Simulation summary

Q: What does PBEsol, quasi-harmonic to first order give for Nb<sub>3</sub>Ga<sub>2</sub> intermetallic [P4/mbm]?
A: The linear thermal expansivity α averaged from 300 K to 1000 K using the PBEsol functional is 7.6 ppm/°C, the α<sub>L</sub> (directional mean, 300 K, PBEsol) is 7.1 ppm/°C and the average Grüneisen parameter at 300 K (PBEsol) is 1.63.

Task: estimate the PBEsol, quasi-harmonic to first order result for AcPt [Pnma].
Answer: linear thermal expansivity α averaged from 300 K to 1000 K using the PBEsol functional 11.4 ppm/°C, α<sub>L</sub> (directional mean, 300 K, PBEsol) 11.2 ppm/°C and average Grüneisen parameter at 300 K (PBEsol) 1.83